Task: estimate the r2SCAN+rVV10 result for the monoclinic As3Sr(110) surface [C2/m, no. 12] (top layer As, then Sr).
Answer: isotropic part of the surface stress tensor (positive for tension) 0.6 N/m

Q: What does r²SCAN give for the monoclinic KNdO8W2(11-1) surface [C2/m, no. 12] (top layer O, then O) (remark: 4f levels left out)?
A: The isotropic part of the surface stress tensor (positive for tension) is 1.3 N/m.